DFT results

formula & space group & functional & remark & result \\
\hline
Sr$_{2}$SnNbO$_{6}$ & P4/mmm & MACE-MPA-0 (machine-learned potential) & - & volume of the unit cell 139.0 Å³; number of atoms in the cell 10 \\
Gd$_{6}$TaO$_{12}$ & R-3 & DFT (PBEsol) & - & cell volume V (hexagonal axes) 785.5 Å³; number of formula units Z 3 \\
AlB2-type CaSi$_{2}$ & - & PET-OMAD-S (machine-learned potential) & - & volume of the conventional unit cell 59.34 Å³; number of formula units Z 1; volume per atom 19.78 Å³ \\
anti-Th3P4-type La$_{4}$Sb$_{3}$ & - & r2SCAN+rVV10 & - & cell volume V 906.6 Å³; number of formula units Z 4; volume per atom 32.38 Å³ \\
Cl₃RbSr & Pnma, orthorhombic & DFT (r2SCAN) & - & conventional cell volume (Z = 4) 670.6 Å³; volume per atom 33.53 Å³ \\
Mn$_{2}$ReN$_{3}$ & P6$_{3}$/mmc & DFT (PBE) & - & unit cell volume 124.0 Å³; number of formula units Z 2 \\
Hf2MnCo3 & P63/mmc & DFT (PBEsol) & not the ground state & conventional cell volume 156.2 Å³; number of atoms in the cell 12; volume per atom 13.02 Å³ \\
Hf4Fe & I4/m & DFT (r2SCAN) & - & volume of the unit cell (Z = 2) 196.2 Å³ \\